## InMgCa3 in Cmcm
DFT-r2SCAN results
density of states within about 0.2 eV of the Fermi level: 0.516 states/eV per atom